Pd4S (100) [P-421c]/MoS2 (0001) [R3m] stack by r2SCAN+rVV10 with HSE06 band edges (remark: this method failed a lab check: a barrier's change between two metals on one substrate) => electron barrier 0.612 eV, hole barrier 0.799 eV
Al (100) [Fm-3m]/Bi2O2Se (103) [I4/mmm] stack, fit 2 by r2SCAN+rVV10 with HSE06 band edges (remark: this method failed a lab check: a barrier's change between two metals on one substrate) => electron barrier -0.554 eV, hole barrier 1.50 eV
Sb(0001) on YVO4(100) (zircon structure) by r2SCAN+rVV10 with HSE06 band edges => electron barrier 0.29 eV
Mg (0001)/NaCl (110) (rock salt structure) by r2SCAN+rVV10 with HSE06 band edges => electron barrier 2.06 eV